Calculated properties

When ordered In0.125Al0.875 (P4/mmm) is calculated with optB86b-vdW, the volume of the unit cell is 142.0 Å³ and the number of atoms in the cell is 8. When Y-123 (yttrium barium copper oxide) is calculated with r²SCAN, the volume of the unit cell (Z = 1) is 172.0 Å³. When Zn2Zr3O8 (C2/m) is calculated with PBEsol, the volume of the unit cell (26 atoms) is 328.5 Å³ and the volume per atom is 12.63 Å³. When PbCdSeTe (R3m) is calculated with AM05, the volume of the unit cell (hexagonal axes, 12 atoms) is 334.4 Å³. When GaAlAs2 (Pmc21) is calculated with PET-OMat-S (machine-learned potential), the volume of the unit cell is 189.4 Å³ and the number of formula units Z is 2. We ran SevenNet-0 (machine-learned potential) on MgHgO2 (C2/c) and found that its volume of the unit cell is 216.7 Å³, its number of formula units Z is 4 and its volume per atom is 13.54 Å³. We ran PBEsol on BeCdPb2Bi4 (I-4) and found that its volume of the unit cell is 559.9 Å³ and its number of formula units Z is 2. We ran optB88-vdW on Hf3TaCN3 (Pmm2) and found that its volume of the unit cell (Z = 1) is 92.94 Å³ and its volume per atom is 11.62 Å³. When Mo3Ru3AgAl (Pmm2) is calculated with HSE06, the volume of the unit cell is 117.3 Å³ and the number of formula units Z is 1. We ran PBE on ordered Sc0.6In0.2Ga0.2N (I4mm) and found that its volume of the unit cell (20 atoms) is 233.8 Å³. When Hf6NiSb2 (P-62m) is calculated with PBEsol, the volume of the unit cell is 180.2 Å³ and the number of formula units Z is 1. We ran HSE06 on InBiTe2 (R-3m) and found that its volume of the unit cell (hexagonal axes, 12 atoms) is 404.8 Å³. We ran LDA on AgCuAl2 (P4mm) and found that its volume of the unit cell is 58.05 Å³ and its number of atoms in the cell is 4. When chromium aluminum carbide MAX phase is calculated with r²SCAN, the volume of the unit cell (Z = 2) is 87.50 Å³. We ran r²SCAN on Ba6SnNb4O18 (R-3m) and found that its volume of the unit cell (hexagonal axes) is 1248 Å³ and its number of atoms in the cell is 87. When NaBaLaTeO6 (F-43m) is calculated with r²SCAN, the volume of the unit cell is 546.7 Å³ and the number of formula units Z is 4.